Calculations on C on Si's site next to a vacancy of O in α-quartz SiO2 (space group P3221) with DFT-r2SCAN (remark: some electrons of C_Si–v_O(-3) may be the host's own; C_Si–v_O(-3) may not be converged) yield a (2−/3−) triple acceptor level above the valence band of 6.72 eV.